{"compound": "RhNaGeO4", "space_group": "P-6", "method": "r2SCAN, quasi-harmonic to first order, at constant pressure, with the electrons' part, if any", "heat capacity at constant pressure at 300 K (r2SCAN) [J/(mol K)]": 130.9}
{"compound": "ordered Cs0.5K0.5NaTe", "space_group": "P4mm", "method": "r2SCAN+rVV10, quasi-harmonic to first order, at constant pressure, with the electrons' part, if any", "heat capacity at constant pressure at 300 K (r2SCAN) [J/(mol K)]": 75.9}
{"compound": "TiNa2TeO6", "space_group": "R3", "method": "r2SCAN, quasi-harmonic to first order, at constant pressure, with the electrons' part, if any", "heat capacity at constant pressure at 300 K (r2SCAN) [J/(mol K)]": 192}
{"compound": "Tc4LaCaSi4", "space_group": "P4/mmm", "method": "r2SCAN, quasi-harmonic to first order, at constant pressure, with the electrons' part, if any", "heat capacity at constant pressure at 300 K (r2SCAN) [J/(mol K)]": 230}